First-principles data

According to DFT-r2SCAN, In8Mo12O47 (P1) has a unit cell volume (Z = 1) of 1225 Å³. At the DFT-r2SCAN level, Sr2SnS3 (C2/c) shows a unit cell volume (24 atoms) of 643.7 Å³ and a volume per atom of 26.82 Å³. According to r2SCAN+rVV10, alpha-B2O3 (P3121) has a unit cell volume (15 atoms) of 133.2 Å³. According to MACE-MPA-0 (machine-learned potential), LaC8 (P6/mmm) has a unit cell volume (Z = 1) of 103.1 Å³. At the r2SCAN+rVV10 level, TaSn4S8Se2 (P3m1) shows a unit cell volume of 343.6 Å³ and a number of formula units Z of 1. At the DFT-PBEsol level, Sc3AlC (Cmmm) shows a unit cell volume of 357.1 Å³ and a number of formula units Z of 4. According to PET-OMat-S (machine-learned potential), Mo3Ru2Ni (P-6m2) has a unit cell volume of 86.12 Å³ and a number of formula units Z of 1. According to SevenNet-l3i5 (machine-learned potential), In2MnHf2S6 (C2/m) has a unit cell volume (22 atoms) of 530.0 Å³.